Crystal & Symmetry & Method & Result \\
\hline
tetragonal Cs$_{2}$RbCd$_{2}$F$_{7}$ & I4/mmm, No. 139 & r2SCAN + spin-orbit coupling & VB spin splitting 0.00 meV; linear-in-k valence-band spin-splitting parameter 0.00 eV Å; magnitude of the conduction-band spin splitting 0.00 meV; linear spin-splitting coefficient of the conduction band 0.00 eV Å \\
SrTeS3 & P212121 & r2SCAN + spin-orbit coupling & VB spin splitting 10 meV; magnitude of the conduction-band spin splitting 19 meV; linear spin-splitting coefficient of the conduction band 0.15 eV Å \\
trigonal KBaInF$_{6}$ & P$\bar{3}$1c, No. 163 & r2SCAN + spin-orbit coupling & VB spin splitting 0.00 meV; linear-in-k valence-band spin-splitting parameter 0.00 eV Å; magnitude of the conduction-band spin splitting 0.00 meV; linear spin-splitting coefficient of the conduction band 0.00 eV Å \\
rhombohedral Pb$_{2}$MgTeO$_{6}$ & R$\bar{3}$, No. 148 & r2SCAN + spin-orbit coupling & VB spin splitting 0.00 meV; linear-in-k valence-band spin-splitting parameter 0.00 eV Å; magnitude of the conduction-band spin splitting 0.00 meV; linear spin-splitting coefficient of the conduction band 0.00 eV Å \\
Zr2Pd2InSb & I-42d & r2SCAN + spin-orbit coupling & VB spin splitting 0.00 meV; magnitude of the conduction-band spin splitting 4 meV; linear spin-splitting coefficient of the conduction band 0.20 eV Å \\
triclinic MgP$_{4}$O$_{6}$Cl$_{10}$ & P$\bar{1}$, No. 2 & r2SCAN + spin-orbit coupling & VB spin splitting 0.00 meV; linear-in-k valence-band spin-splitting parameter 0.00 eV Å; magnitude of the conduction-band spin splitting 0.00 meV; linear spin-splitting coefficient of the conduction band 0.00 eV Å \\
tetragonal Ba$_{5}$Au$_{2}$O$_{8}$ & I4/mmm, No. 139 & r2SCAN + spin-orbit coupling & VB spin splitting 0.00 meV; linear-in-k valence-band spin-splitting parameter 0.00 eV Å; magnitude of the conduction-band spin splitting 0.00 meV; linear spin-splitting coefficient of the conduction band 0.00 eV Å \\
triclinic C$_{12}$H$_{16}$NiS$_{8}$ & P1, No. 1 & r2SCAN + spin-orbit coupling & VB spin splitting 0.00 meV; magnitude of the conduction-band spin splitting 0.00 meV \\
monoclinic MgCO$_{3}$·3H$_{2}$O & P2$_{1}$/c, No. 14 & r2SCAN + spin-orbit coupling & VB spin splitting 0.00 meV; linear-in-k valence-band spin-splitting parameter 0.00 eV Å; magnitude of the conduction-band spin splitting 0.00 meV; linear spin-splitting coefficient of the conduction band 0.00 eV Å \\
cubic K$_{2}$NiH$_{6}$ & Fm$\bar{3}$m, No. 225 & r2SCAN + spin-orbit coupling & VB spin splitting 0.00 meV; linear-in-k valence-band spin-splitting parameter 0.00 eV Å; magnitude of the conduction-band spin splitting 0.00 meV; linear spin-splitting coefficient of the conduction band 0.00 eV Å \\
orthorhombic Sr$_{3}$TeO$_{4}$Br$_{2}$ & Amm2, No. 38 & r2SCAN + spin-orbit coupling & VB spin splitting 12 meV; magnitude of the conduction-band spin splitting 10 meV; linear spin-splitting coefficient of the conduction band 0.22 eV Å \\
α-cesium antimony chloride & P$\bar{3}$m1, No. 164 & r2SCAN + spin-orbit coupling & VB spin splitting 0.00 meV; linear-in-k valence-band spin-splitting parameter 0.00 eV Å; magnitude of the conduction-band spin splitting 0.00 meV; linear spin-splitting coefficient of the conduction band 0.00 eV Å \\
orthorhombic CsRbPtS$_{2}$ & Imm2, No. 44 & r2SCAN + spin-orbit coupling & VB spin splitting 0.00 meV; magnitude of the conduction-band spin splitting 6 meV \\
orthorhombic NaCa$_{2}$TcN$_{4}$ & Pmn2$_{1}$, No. 31 & r2SCAN + spin-orbit coupling & VB spin splitting 0.00 meV; magnitude of the conduction-band spin splitting 0.00 meV \\
cubic Fr$_{2}$AgScBr$_{6}$ & Fm$\bar{3}$m, No. 225 & r2SCAN + spin-orbit coupling & VB spin splitting 0.00 meV; linear-in-k valence-band spin-splitting parameter 0.00 eV Å; magnitude of the conduction-band spin splitting 0.00 meV; linear spin-splitting coefficient of the conduction band 0.00 eV Å \\
NaBaAsO4 & P3m1 & r2SCAN + spin-orbit coupling & VB spin splitting 0.00 meV; magnitude of the conduction-band spin splitting 0.00 meV \\
monoclinic Ba$_{2}$Mg$_{2}$Bi$_{3}$ & C2/m, No. 12 & r2SCAN + spin-orbit coupling & VB spin splitting 0.00 meV; linear-in-k valence-band spin-splitting parameter 0.00 eV Å; magnitude of the conduction-band spin splitting 0.00 meV; linear spin-splitting coefficient of the conduction band 0.00 eV Å \\
orthorhombic ZrGeTe$_{3}$Se & Cmc2$_{1}$, No. 36 & r2SCAN + spin-orbit coupling & VB spin splitting 36 meV; linear-in-k valence-band spin-splitting parameter 0.83 eV Å; magnitude of the conduction-band spin splitting 0.00 meV \\
tetragonal Tl$_{2}$SnCl$_{2}$F$_{2}$ & I4/mmm, No. 139 & r2SCAN + spin-orbit coupling & VB spin splitting 0.00 meV; linear-in-k valence-band spin-splitting parameter 0.00 eV Å; magnitude of the conduction-band spin splitting 0.00 meV; linear spin-splitting coefficient of the conduction band 0.00 eV Å \\
rhombohedral K$_{2}$Zr(IO$_{3}$)$_{6}$ & R$\bar{3}$, No. 148 & r2SCAN + spin-orbit coupling & VB spin splitting 0.00 meV; linear-in-k valence-band spin-splitting parameter 0.00 eV Å; magnitude of the conduction-band spin splitting 0.00 meV; linear spin-splitting coefficient of the conduction band 0.00 eV Å \\
orthorhombic Hf(O$_{2}$)(SO$_{4}$) & Pnma, No. 62 & r2SCAN + spin-orbit coupling & VB spin splitting 0.00 meV; linear-in-k valence-band spin-splitting parameter 0.00 eV Å; magnitude of the conduction-band spin splitting 0.00 meV; linear spin-splitting coefficient of the conduction band 0.00 eV Å \\
K5PdAuO2 & P4/mmm & r2SCAN + spin-orbit coupling & VB spin splitting 0.00 meV; linear-in-k valence-band spin-splitting parameter 0.00 eV Å; magnitude of the conduction-band spin splitting 0.00 meV; linear spin-splitting coefficient of the conduction band 0.00 eV Å \\
trigonal ordered K$_{0.5}$Na$_{0.5}$AgSe & P$\bar{3}$m1, No. 164 & r2SCAN + spin-orbit coupling & VB spin splitting 0.00 meV; linear-in-k valence-band spin-splitting parameter 0.00 eV Å; magnitude of the conduction-band spin splitting 0.00 meV; linear spin-splitting coefficient of the conduction band 0.00 eV Å \\
triclinic C$_{22}$H$_{30}$O$_{6}$S$_{2}$ & P$\bar{1}$, No. 2 & r2SCAN + spin-orbit coupling & VB spin splitting 0.00 meV; linear-in-k valence-band spin-splitting parameter 0.00 eV Å; magnitude of the conduction-band spin splitting 0.00 meV; linear spin-splitting coefficient of the conduction band 0.00 eV Å \\
orthorhombic MgF$_{2}$ (magnesium fluoride) & Pbcn, No. 60 & r2SCAN + spin-orbit coupling & VB spin splitting 0.00 meV; linear-in-k valence-band spin-splitting parameter 0.00 eV Å; magnitude of the conduction-band spin splitting 0.00 meV; linear spin-splitting coefficient of the conduction band 0.00 eV Å \\
hexagonal Ba$_{5}$Ta$_{2}$O$_{9}$Cl$_{2}$ & P6$_{3}$/mmc, No. 194 & r2SCAN + spin-orbit coupling & VB spin splitting 0.00 meV; linear-in-k valence-band spin-splitting parameter 0.00 eV Å; magnitude of the conduction-band spin splitting 0.00 meV; linear spin-splitting coefficient of the conduction band 0.00 eV Å \\
C10H19NO & P21 & r2SCAN + spin-orbit coupling & VB spin splitting 0.00 meV; magnitude of the conduction-band spin splitting 0.00 meV \\
monoclinic K$_{2}$Pd(SCN)$_{4}$ & P2$_{1}$/c, No. 14 & r2SCAN + spin-orbit coupling & VB spin splitting 0.00 meV; linear-in-k valence-band spin-splitting parameter 0.00 eV Å; magnitude of the conduction-band spin splitting 0.00 meV; linear spin-splitting coefficient of the conduction band 0.00 eV Å \\
monoclinic SiO$_{2}$ (silica) & C2/m, No. 12 & r2SCAN + spin-orbit coupling & VB spin splitting 0.00 meV; linear-in-k valence-band spin-splitting parameter 0.00 eV Å; magnitude of the conduction-band spin splitting 0.00 meV; linear spin-splitting coefficient of the conduction band 0.00 eV Å \\
Zn2I3Br & Pmm2 & r2SCAN + spin-orbit coupling & VB spin splitting 0.00 meV; linear-in-k valence-band spin-splitting parameter 0.10 eV Å; magnitude of the conduction-band spin splitting 0.00 meV; linear spin-splitting coefficient of the conduction band 0.16 eV Å \\
ZrNb3O6 & R-3 & r2SCAN + spin-orbit coupling & VB spin splitting 0.00 meV; linear-in-k valence-band spin-splitting parameter 0.00 eV Å; magnitude of the conduction-band spin splitting 0.00 meV; linear spin-splitting coefficient of the conduction band 0.00 eV Å \\
monoclinic Tl$_{2}$HfSe$_{3}$ & P2$_{1}$/m, No. 11 & r2SCAN + spin-orbit coupling & VB spin splitting 0.00 meV; linear-in-k valence-band spin-splitting parameter 0.00 eV Å; magnitude of the conduction-band spin splitting 0.00 meV; linear spin-splitting coefficient of the conduction band 0.00 eV Å \\